First-principles data

Q: What does GGA-PBEsol give for cubic LiPd2 (No. 227)?
A: The DOS within ~0.4 eV of E_F is 0.456 states/eV per atom.

Task: estimate the r²SCAN result for orthorhombic ScTaRu2 (No. 51).
Answer: real part of the dielectric function at 633 nm 11 and imaginary permittivity ε″ at 633 nm 27

Q: What does PBE0 give for NiAs-type magnesium selenide?
A: The theoretical E_gap is 4.0 eV.
Experiment gives MgSe (zinc blende, F-43m) a band gap of 4.05 eV (300 K).

Task: estimate the r²SCAN result for hexagonal Ta12P7 (No. 174).
Answer: bulk modulus B_0 232 GPa

Task: estimate the r²SCAN result for Rh3CuAl4 (P4/mmm).
Answer: D_calc 7.584 g/cm^3, average distance from each atom to its closest neighbor 2.573 Å, lattice parameter a 2.963 Å, lattice parameter c 11.98 Å and Rh-site bond length averaged over the 8 nearest neighbours 2.578 Å

Q: What does r²SCAN + SOC give for p-type carriers in cubic cesium lithium molybdate?
A: The peak thermoelectric power factor per relaxation time at 300 K is 31 ×10¹⁰ W/(m K² s), the peak thermoelectric power factor per relaxation time at 600 K is 42 ×10¹⁰ W/(m K² s) and the peak thermoelectric power factor per relaxation time at 900 K is 44 ×10¹⁰ W/(m K² s).

Q: What does r²SCAN+U give for tetragonal Cu[B(OH)4]Cl (No. 85)?
A: The number of electrons in occupied 3d states per Cu atom is 9.2, the normalized first moment of the occupied Cu 3d projected density of states about the VBM is -3.39 eV, the number of electrons in occupied 1s states per H atom is 0.4, the normalized first moment of the occupied H 1s projected density of states about the VBM is -6.69 eV, the number of electrons in occupied 2p states per B atom is 1.0 and the normalized first moment of the occupied B 2p projected density of states about the VBM is -6.46 eV.

Task: estimate the r²SCAN result for tetragonal Ag2PO4 (No. 139).
Answer: number of electrons in occupied 4d states per Ag atom 9.7, silver 4d band centre (filled states only, Fermi level at zero) -2.72 eV, number of electrons in occupied 3p states per P atom 1.0, phosphorus 3p band centre (filled states only, Fermi level at zero) -5.95 eV, number of electrons in occupied 2p states per O atom 5.0 and oxygen 2p band centre (filled states only, Fermi level at zero) -3.95 eV

Q: What does r²SCAN + SOC give for rhombohedral AgRhS2 (No. 166) (remark: The undoped crystal's own electrons and holes change the coefficient by 10 μV/K or more up to 10¹⁸ per cm³ at 600 K and up to 10¹⁹ at 900 K, and the second set's often at heavier doping and lower temperature too. Those values, of which some even have their sign reversed, hang on the gap, and on giving electrons and holes the same relaxation time. r2SCAN usually makes a gap too narrow. HSE06 gives these bands a gap of 1.64 eV)?
A: The thermoelectric power of the undoped crystal at 600 K with density-of-states scattering is -765 μV/K and the thermoelectric power of the undoped crystal at 900 K with density-of-states scattering is -523 μV/K.

Q: What does r²SCAN+U give for Co2FeO4 (Imma)?
A: The m_e* is 2.80 m_0.

Task: estimate the r²SCAN result for the (001) surface of MgNb2O6 (P42/mnm) (ending in half a plane of MgO2 over NbO2, from the bulk band edges).
Answer: E_vac − E_CBM 3.3 eV

Q: What does r²SCAN give for monoclinic yttrium pyrogermanate (No. 14)?
A: The theoretical E_gap is 4.6 eV.

Task: estimate the r²SCAN result for trigonal ScCu2As2 (No. 164).
Answer: D(E_F) 0.40 per eV per atom

Q: What does r²SCAN+rVV10 give for monoclinic ScPaCl6 (No. 12)?
A: The mean Bader basin volume V_Bader of Sc is 10.6 Å3, the mean Bader basin volume V_Bader of Pa is 20.7 Å3 and the mean Bader basin volume V_Bader of Cl is 31.1 Å3.

Task: estimate the r²SCAN+rVV10 result for trigonal PbPtS3Te (No. 156).
Answer: lowest zone-center optical phonon frequency (negative if imaginary) 15.47 cm⁻¹

Q: What does r²SCAN+rVV10 give for triclinic BaAg2PuCl8 (No. 2)?
A: The m(Pu) is 3.93 Bohr magnetons.